Computed values

Calculations on NbSe (P63/mmc) (on the lattice of NbS) with GGA-PBEsol yield a near-Fermi-level density of states (DOS, window half-width ≈ 0.2 eV) of 0.605 states/eV per atom, an average Fermi velocity of 5.585 10⁵ m/s, a VRH shear modulus G of 122.9 GPa, a polycrystalline Young's modulus (Hill) of 323.6 GPa, a C11 of 350.1 GPa and a C12 of 227.0 GPa.

With r²SCAN, we obtain for Lu1 Pt2 Th1 (Amm2) a cell volume per atom of 22.7 Å³ per atom.

Calculations on the (11-20) face of Co1 Fe4 Nb2 Zr1 (R3m) with r²SCAN yield a surface energy of 2.53 J/m^2.

With r2SCAN+rVV10, we obtain for C2H3K2O5P (P21/c) a K rms displacement from equilibrium along a, ⟨u_a²⟩^(1/2), at 298 K of 0.143 Å, a r.m.s. amplitude of vibration of potassium parallel to the b axis at 298 K of 0.150 Å, a u_rms,∥c(K, 298 K) of 0.124 Å, a H rms displacement from equilibrium along a, ⟨u_a²⟩^(1/2), at 298 K of 0.162 Å, a r.m.s. amplitude of vibration of hydrogen parallel to the b axis at 298 K of 0.173 Å and a u_rms,∥c(H, 298 K) of 0.184 Å.